Simulation summary

Crystal; Symmetry; Theory; Calculated band gap of the nonpolar reference structure [eV]
triclinic FeGa2SnO6; P1; r2SCAN+U; 0.79
monoclinic NBBF; C2; r2SCAN meta-GGA; 6.46
rhombohedral Mg2MnWO6; R3; r2SCAN+U; 2.31